First-principles data

| formula | space group | method | heat of formation [eV atom⁻¹] |
|---|---|---|---|
| Ti4B2N | C2/m | DFT-PBEsol | -1.11 |
| Sm₂MgSe₄ | Fd3̄m, no. 227 | r2SCAN+rVV10 | -1.95 |
| Co$_{2}$CsP$_{2}$ | I4/mmm | DFT-HSE06 | -0.35 |
| HfGeTe4 | Cmc21 | r2SCAN+D4 | -0.53 |
| C$_{12}$H$_{17}$Cl$_{3}$N$_{2}$Pd | P-1 | r2SCAN+rVV10 | -0.16 |
| PtMoTa$_{2}$ | Fm-3m | DFT (LDA) | -0.26 |
| ZnBaO$_{2}$ | Pna2$_{1}$ | DFT-r2SCAN | -2.18 |
| Ca5V3O12Cl | P63/m | DFT-r2SCAN | -3.11 |
| Al$_{2}$TlAs$_{3}$ | Cc | r2SCAN+rVV10 | -0.37 |
| Zn2PdCl8 | C2/m | r2SCAN+rVV10 | -1.00 |
| ScPt2In7 | I4/mmm | DFT-r2SCAN | -0.48 |
| SnAc$_{2}$Br$_{8}$ | C2/m | r2SCAN+rVV10 | -1.91 |